Calculated properties

PdZnCuF6 in C2/c
functional: r²SCAN+U
magnetic polarization J: 0.11 T